HSE06 hybrid DFT run on ZnBaSe2 in #84 finished: computed smallest valence-to-conduction band separation at the same k-point = 3.02 eV, computed energy gap including spin-orbit interaction = 2.85 eV
HSE06 hybrid DFT run on AlInCs2Se4 in #5 finished: computed smallest valence-to-conduction band separation at the same k-point = 3.33 eV, computed energy gap including spin-orbit interaction = 3.29 eV
HSE06 hybrid DFT run on V2DyK2RbO8 in #164 (remark: 4f levels left out) finished: computed smallest valence-to-conduction band separation at the same k-point = 5.11 eV
r2SCAN+rVV10 run on AlNa3Te3 in #12 finished: computed smallest valence-to-conduction band separation at the same k-point = 2.75 eV
HSE06 hybrid DFT run on CeIClF in #160 finished: computed smallest valence-to-conduction band separation at the same k-point = 4.04 eV
r2SCAN+rVV10 run on Al2Te3 in C2/m finished: computed smallest valence-to-conduction band separation at the same k-point = 1.42 eV [measured: Al2Te3 (hexagonal, P63mc): band gap = 2.2 eV]
HSE06 hybrid DFT run on LiPrS2O8 in #14 (remark: 4f levels left out) finished: computed smallest valence-to-conduction band separation at the same k-point = 7.22 eV
HSE06 hybrid DFT run on C7H8ClN3O4 in #9 finished: computed smallest valence-to-conduction band separation at the same k-point = 3.10 eV, computed energy gap including spin-orbit interaction = 3.10 eV
GW (G₀W₀@r2SCAN) run on BCAO in #148 finished: computed smallest valence-to-conduction band separation at the same k-point = 3.31 eV, computed energy gap including spin-orbit interaction = 3.09 eV, energy separation between the spin-up and spin-down valence band maxima = 1.17 eV, abs(E_CBM↑ − E_CBM↓) = 0.07 eV, quasiparticle weight at the valence band maximum = 0.67, QP renormalization factor Z_CBM = 0.66
HSE06 hybrid DFT run on AlIn3O6 in #148 finished: computed smallest valence-to-conduction band separation at the same k-point = 3.49 eV, computed energy gap including spin-orbit interaction = 3.34 eV
HSE06 hybrid DFT run on Al2EuCl8 in #13 finished: computed smallest valence-to-conduction band separation at the same k-point = 4.01 eV
HSE06 hybrid DFT run on CoSr3ON2 in #123 finished: computed smallest valence-to-conduction band separation at the same k-point = 2.38 eV
HSE06 hybrid DFT run on Eu2Sr2BaCl10 in #139 finished: computed smallest valence-to-conduction band separation at the same k-point = 3.67 eV
HSE06 hybrid DFT run on YBaF5 in #15 finished: computed smallest valence-to-conduction band separation at the same k-point = 9.58 eV, computed energy gap including spin-orbit interaction = 9.57 eV
HSE06 hybrid DFT run on Sr3SeS2 in #164 finished: computed smallest valence-to-conduction band separation at the same k-point = 3.74 eV, computed energy gap including spin-orbit interaction = 3.10 eV
GW (G₀W₀@r2SCAN) run on WAlO4 in #65 finished: computed smallest valence-to-conduction band separation at the same k-point = 1.64 eV, quasiparticle weight at the valence band maximum = 0.73, QP renormalization factor Z_CBM = 0.73
HSE06 with spin-orbit coupling run on 2H-molybdenum diselenide, using the r2SCAN-rVV10 relaxed structure finished: computed smallest valence-to-conduction band separation at the same k-point = 1.73 eV [measured: smallest direct gap = 1.57 eV (300 K, A exciton transition energy, exciton binding not added)]
HSE06 hybrid DFT run on chromium carbodiimide in #167 finished: computed smallest valence-to-conduction band separation at the same k-point = 3.07 eV
HSE06 hybrid DFT run on C25H35NO4 in #1 finished: computed smallest valence-to-conduction band separation at the same k-point = 4.54 eV, computed energy gap including spin-orbit interaction = 4.54 eV
r2SCAN+rVV10 run on NaZnCl3 in C2/c finished: computed smallest valence-to-conduction band separation at the same k-point = 4.90 eV
HSE06 hybrid DFT run on Ti3Pr2BaO10 in #63 (remark: 4f levels left out) finished: computed smallest valence-to-conduction band separation at the same k-point = 3.68 eV
HSE06 hybrid DFT run on SnAlCuS4 in #74 finished: computed smallest valence-to-conduction band separation at the same k-point = 1.52 eV, computed energy gap including spin-orbit interaction = 1.46 eV, computed lowest direct energy gap with spin–orbit effects = 1.52 eV
HSE06 hybrid DFT run on NaFe2I2Br6 in P-1 finished: computed smallest valence-to-conduction band separation at the same k-point = 1.52 eV, computed energy gap including spin-orbit interaction = 1.08 eV
HSE06 hybrid DFT run on RuLiRbO4 in #173 finished: computed smallest valence-to-conduction band separation at the same k-point = 2.67 eV